Simulation summary

DFT (r2SCAN) gives Rb₂ScPuO₆ (Fm3̄m, No. 225) a magnetic moment per atom of 0.00 Bohr magnetons per atom.
vdW-DF3-opt2 predicts that 1T-ZrSe₂ (P3̄m1, No. 164) has a magnetic moment per atom of 0.00 Bohr magnetons per atom.
r²SCAN+SOC gives L10 CrPt a magnetic moment per atom of 0.00 Bohr magnetons per atom.
DFT (r2SCAN) predicts that Li₁₃Zn₁₁N₁₂ (Pmm2, No. 25) has a magnetic moment per atom of 0.00 Bohr magnetons per atom.